{"compound": "Hf2OSe3", "space_group": "P21/m", "method": "HSE", "calculated band gap [eV]": 1.23}